| formula | space group | method | energy above hull (E_hull) [meV atom⁻¹] | atomisation energy per atom [eV per atom] | total density of states (TDOS) at EF [per eV per atom] | γ_band [mJ/(mol K²)] | crystallographic density Dx [g/cm^3] |
|---|---|---|---|---|---|---|---|
| AlTi₂O | P6₃/mmc | r2SCAN | 64 | 5.55 | 0.60 | 5.64 | 4.50 |
| PdRh₂Y₄ | R-3m | r2SCAN | 31 | 5.27 | 0.46 | 7.63 | 6.92 |